First-principles data

## CsH2KPt in R3m, rhombohedral
WC results
formation energy from the elements: -0.38 eV per atom

## Pb7Se5Te2 in R-3m, rhombohedral
DFT-r2SCAN results
formation energy from the elements: -0.63 eV per atom

## Pd6Sn9Zr5 in R3m, rhombohedral
DFT-r2SCAN results
formation energy from the elements: -0.64 eV per atom

## F6MnPbZn in P312, trigonal
DFT-PBEsol results
formation energy from the elements: -2.25 eV per atom

## Ti3Al7Si2 in Immm
DFT-r2SCAN results
formation energy from the elements: -0.43 eV per atom

## Bi2CuLiO2S2 in P-4m2, tetragonal
DFT (LDA) results
formation energy from the elements: -1.10 eV per atom

## MgLuZn in P-62m
r²SCAN-L results
formation energy from the elements: -0.26 eV per atom

## SrIn2O4 in R-3m
rev-vdW-DF2 results
formation energy from the elements: -2.05 eV per atom

## Nb2O8SnSr in C2/m, monoclinic
DFT (LDA) results
remark: doubtful: it includes the strain energy of another functional's geometry
formation energy from the elements: -2.77 eV per atom

## Ge4NiPt3Zr4 in Pm, monoclinic
PET-OMat-S (machine-learned potential) results
formation energy from the elements: -0.94 eV per atom

## Ge2PSc6Se3 in C2/m, monoclinic
DFT-r2SCAN results
formation energy from the elements: -1.57 eV per atom

## Cl4Cs2Ge in Cmcm, orthorhombic
r²SCAN+rVV10 results
formation energy from the elements: -1.80 eV per atom

## CsCuBi2S4 in Cmcm
DFT-r2SCAN results
formation energy from the elements: -0.67 eV per atom

## NiSnZr4 in P4/mcc, tetragonal
DFT-r2SCAN results
formation energy from the elements: -0.35 eV per atom

## AlCZr in P4/nmm, tetragonal
DFT-PBEsol results
formation energy from the elements: -0.58 eV per atom

## PbSe3TeZn3 in Imm2, orthorhombic
DFT-r2SCAN results
formation energy from the elements: -0.59 eV per atom